First-principles data

formula, space group, functional, remark, result
orthorhombic Lu2W3O12, -, DFT (r2SCAN), -, total spin moment 0.00 μB per formula unit
FePb4, "P4/mcc, tetragonal", rVV10, another spin order may be lower, magnetic moment per formula unit 2.05 μB
Co2NiCu, I4/mmm, DFT (PBE), another spin order may be lower, net moment 3.80 μB/formula unit
Sc4Rh3Sn, "P4/mmm, tetragonal", DFT (r2SCAN), -, magnetic moment per formula unit 0.00 μB
Au2FeCoF12, "P-1, triclinic", TASK, another spin order may be lower, net moment per formula unit 9.00 μB
UFe2Si2, "I4/mmm, tetragonal", DFT-LDA, -, net moment 0.11 μB/formula unit
Heusler YPd2Sb, -, DFT (PBEsol), -, net moment 0.00 μB/formula unit
ErAgSe2, P212121, DFT (r2SCAN), 4f moments left out, total spin moment 0.00 μB/formula unit
Ni3AuSb8, "R-3, rhombohedral", DFT (r2SCAN), -, total magnetic moment 0.00 μB per formula unit
La2RuRhGe2, P-4m2, DFT (PBEsol), -, total spin moment 0.00 μB/formula unit
BaMn2Bi2, "I4/mmm, tetragonal", r2SCAN+rVV10, -, total magnetic moment per formula unit 0.00 μB
NaInSi2O6 clinopyroxene, -, r2SCAN+rVV10, -, total magnetic moment 0.00 μB per formula unit
CsLiVTe2, "I-4m2, tetragonal", DFT (PBE), -, total magnetic moment 3.0 μB per formula unit
YPtCu, "Pnma, orthorhombic", MS2, -, magnetic moment 0.00 μB/formula unit
CsOsO3, "P-6m2, hexagonal", DFT (r2SCAN), -, total magnetic moment 0.00 μB per formula unit
LaNi4Cu, "P-6m2, hexagonal", DFT (r2SCAN), -, magnetic moment 1.04 μB/formula unit